Calculated properties

PBEsol predicts that intermetallic Nb₃Sn₂ (space group P4/mbm, tetragonal) has an electronic density of states near the Fermi level (within about 0.2 eV) of 0.760 states/eV per atom.